Simulation summary

Task: estimate the vdW-DF-C09 result for hexagonal molybdenum phosphide.
Answer: cell volume V 28.70 Å³ and number of formula units Z 1

Q: What does RPBE give for Ga₄Al₂P₅As in Cm, #8?
A: The cell volume V (24 atoms) is 530.5 Å³.

Task: estimate the PET-OMat-S (machine-learned potential) result for InAlNSb in P3m1, #156.
Answer: cell volume V 88.86 Å³ and number of atoms in the cell 4

Q: What does DFT-r2SCAN give for TlFeBr₃ in Immm, #71?
A: The cell volume V (Z = 8) is 1492 Å³.

Task: estimate the DFT-r2SCAN result for BaMg₂F₆ in C2/m, #12.
Answer: cell volume V 274.5 Å³, number of atoms in the cell 18 and volume per atom 15.25 Å³

Task: estimate the r²SCAN+rVV10 result for Ho2O2(SO4) in C2/c.
Answer: cell volume V (36 atoms) 409.3 Å³

Q: What does DFT-r2SCAN give for NaTlS₂ in R3̄m, #166?
A: The cell volume V (hexagonal axes) is 266.9 Å³, the number of atoms in the cell is 12 and the volume per atom is 22.24 Å³.

Q: What does r²SCAN+D4 give for Be₄Te₃O in P4̄3m, #215?
A: The cell volume V (Z = 1) is 140.3 Å³.

Task: estimate the DFT-HSE06 result for KSi (potassium silicide) in P4̄3n, #218.
Answer: cell volume V (Z = 32) 2010 Å³

Task: estimate the DFT-r2SCAN result for Ca₂TaNbO₄F₂ in Ima2, #46.
Answer: cell volume V 506.8 Å³, number of formula units Z 4 and volume per atom 12.67 Å³

Q: What does SCAN+rVV10 give for ZnHgTe₂ in P2₁/m, #11?
A: The cell volume V is 246.8 Å³ and the number of atoms in the cell is 8.

Q: What does DFT (LDA) give for Co3PtSi4 in R3?
A: The cell volume V (hexagonal axes, Z = 3) is 270.5 Å³ and the volume per atom is 11.27 Å³.